Computed values

HSE06 predicts that Na2NiCrF7 in Imma, #74 has a total spin moment of 5.00 μB per formula unit. r2SCAN+rVV10 gives BiFeMoSbO7 in Cc, #9 a total spin moment of 0.00 μB per formula unit. r2SCAN gives Na3MoO4Cl in P4/nmm a total spin moment of 0.00 μB per formula unit. r2SCAN gives GaRh3O6 in P2/m, #10 a total spin moment of 0.00 μB per formula unit. r2SCAN predicts that Zr6TiIn5 in P2/m has a total spin moment of 0.00 μB per formula unit. r2SCAN predicts that Ca3Rh2P2 in Pbcm, #57 has a total spin moment of 0.00 μB per formula unit. PBEsol+SOC gives Fe6IrAl in R-3m, #166 (remark: another spin order may be lower) a total spin moment of 15.02 μB per formula unit. BLYP predicts that gamma-Ni31Si12 has a total spin moment of 0.00 μB per formula unit. r2SCAN gives LiFeSi in P21/m, #11 a total spin moment of 0.00 μB per formula unit. PBEsol predicts that CeAgCd2 in P42/mmc (remark: another spin order may be lower) has a total spin moment of 1.13 μB per formula unit. r2SCAN+rVV10 gives AlPO3 in R-3, #148 a total spin moment of 0.00 μB per formula unit. r2SCAN gives U4CN3 in Pm-3m a total spin moment of 0.00 μB per formula unit. r2SCAN predicts that Tl2WO6 in Aea2, #41 has a total spin moment of 0.00 μB per formula unit. r2SCAN predicts that YPdCu4 in P-6m2, #187 has a total spin moment of 0.00 μB per formula unit. HSE06 predicts that CaZnF4 in I41/a has a total spin moment of 0.00 μB per formula unit. HSE06+D3 gives CoO(OH) in Cmc21, #36 a total spin moment of 0.00 μB per formula unit. r2SCAN+U gives NaCu2UBr8 in P-1, #2 a total spin moment of 0.00 μB per formula unit. r2SCANh gives Zn5TeSe4 in I-4m2, #119 a total spin moment of 0.00 μB per formula unit. r2SCAN+rVV10 predicts that Sr2SBr2 in R-3m has a total spin moment of 0.00 μB per formula unit. r2SCAN+rVV10 gives VSb3S6 in P21/m, #11 (remark: the magnetic order is undecided) a total spin moment of 2.0 μB per formula unit. HSE06 gives Cu2SiS3 in Imm2 a total spin moment of 0.00 μB per formula unit. r2SCAN+U gives HgIn2NpI6 in R3, #146 a total spin moment of 0.00 μB per formula unit. r2SCAN predicts that Mn2Pd3Sn in C2/m, #12 (remark: the magnetic order is undecided) has a total spin moment of 0.00 μB per formula unit. r2SCAN+U+rVV10 predicts that WI2Cl2 in Cmmm has a total spin moment of 2.0 μB per formula unit.